First-principles data

[HSE06] AlSnSbO6 (P-31c): ε_inf = 3.78, RI = 1.94, birefringence Δn = 0.055, normal-incidence reflectance below the band gap = 0.103, electronic polarizability = 11.0 Å³ per formula unit
[r²SCAN+rVV10] Sr3SbN (P63/mmc), at 600 K: frequency at 50% cumulative lattice thermal conductivity for 100 nm grains = 66 cm-1, frequency at 90% cumulative lattice thermal conductivity for 100 nm grains = 353 cm-1
[r²SCAN] Ti3SnO (Cmcm): intraband plasma frequency = 3.22 eV, Fermi-surface rms average of v_F = 2.90 ×10⁵ m/s, ρλ = 14.5 ×10⁻¹⁶ Ω m², lowest Drude plasma frequency = 2.47 eV, ω_p,max = 3.80 eV, ρ_0λ along the best axis = 10.9 ×10⁻¹⁶ Ω m²
[r²SCAN] beryllium monoxide (P6_3/m), at 300 K: median phonon group velocity (heat-carrying modes, κ_max direction) = 5.0 km s⁻¹, median lifetime of the phonons responsible for heat conduction along the easiest heat-flow direction = 14 ps